## KMgP (P4/nmm, no. 129)
HSE06 results
computed least direct gap: 2.54 eV
computed band gap with spin-orbit coupling: 2.49 eV